Simulation summary

Nb Σ3(112) with C / VASP (PBEsol) / average segregation energy -0.312 eV per solute / embrittling potency -0.439 eV per solute / segregation energy of the least favorably bound solute -0.312 eV